First-principles data

We ran PBEsol against the same structure on ZnTiN2 (P3m1) (compare: structure) and found that its ΔE (PBEsol) with respect to the trial's reported lower-lying structure is 15 meV atom⁻¹.

When cubic perovskite NbNaO3 (compare: structure) is calculated with PBEsol against the same structure, the ΔE (PBEsol) with respect to the trial's reported lower-lying structure is 24 meV atom⁻¹.

We ran PBEsol against the same structure on tetragonal Lu2Ge2O7 (compare: structure) and found that its ΔE (PBEsol) with respect to the trial's reported lower-lying structure is 42 meV atom⁻¹.

When PtZrGe (Pnma) (compare: structure) is calculated with PBEsol against the same structure, the ΔE (PBEsol) with respect to the trial's reported lower-lying structure is -30 meV atom⁻¹.

We ran PBEsol against the same structure on PbKIF2 (I4mm) (compare: structure) and found that its ΔE (PBEsol) with respect to the trial's reported lower-lying structure is 4 meV atom⁻¹.